CoPdAs [P4/nmm] was studied in r²SCAN, where its conventional cell volume equals 82.20 Å³ and its number of atoms in the cell equals 6.

Within rVV10, PtSe8SnTi2 [C2/m] is found to have a conventional cell volume (24 atoms) of 565.6 Å³.